DFT results

Within LDA, rhombohedral strontium plumbate [R-3, no. 148] is found to have a unit-cell volume (hexagonal axes, Z = 6) of 468.6 Å³ and a volume per atom of 15.62 Å³.